HSE gives NbBi3O7 [#20] a magnetization M of 0.0 μB/atom.
r²SCANh predicts that chalcopyrite SnMgAs2 [#122] has a magnetization M of 0.0 μB/atom.
r²SCAN predicts that double perovskite Co2YBaO5 [#51] has a magnetization M of 0.0 μB/atom.
r²SCAN+rVV10 predicts that PaSbTe [#129] has a magnetization M of 0.0 μB/atom.